DFT results

With DFT-r2SCAN, we obtain for Zn2GeS4 (space group I-42m) a volume of the unit cell of 297.5 Å³, a number of formula units Z of 2 and a volume per atom of 21.25 Å³.